At the PBEsol level, trigonal Mo2Al (#164) shows a volume of the unit cell (Z = 1) of 45.20 Å³.

At the vdW-DF-C09 level, trigonal In2Bi2S5 (#164) shows a unit-cell volume of 216.8 Å³, a number of formula units Z of 1 and a volume per atom of 24.09 Å³.

According to LDA, trigonal Ni2Ga2Se5 (#164) has a unit-cell volume (Z = 1) of 174.5 Å³.

According to PBE+D3(BJ), tetragonal sodium bismuth sulfide (#123) has a unit cell volume (Z = 1) of 91.04 Å³ and a volume per atom of 22.76 Å³.

According to r²SCAN+D4, monoclinic Hg4O2BrF (#7) has a volume of the unit cell of 327.0 Å³, a number of formula units Z of 2 and a volume per atom of 20.44 Å³.

According to PBEsol, Cu (Fm-3m) has a conventional cell volume of 45.80 Å³ and a number of atoms in the cell of 4.

According to r2SCAN, triclinic Dy14In2O23(O2) (#1) has a cell volume of 594.1 Å³ and a number of atoms in the cell of 41.

At the r²SCAN+rVV10 level, monoclinic Nb2MoO8 (#8) shows a volume of the conventional unit cell (Z = 2) of 263.3 Å³.

At the vdW-DF2 level, r-BN (R3m) shows a cell volume (hexagonal axes) of 57.42 Å³, a number of formula units Z of 3 and a volume per atom of 9.571 Å³.

According to PBEsol, tetragonal HfTa2Si2 (#127) has a unit cell volume of 160.1 Å³ and a number of formula units Z of 2.

At the r2SCAN level, SrLa2CuO5 (Pnnm) shows a unit cell volume of 571.0 Å³ and a number of atoms in the cell of 36.

According to r2SCAN, monoclinic Ba5SrS2Se4 (#12) has a unit cell volume (24 atoms) of 828.4 Å³.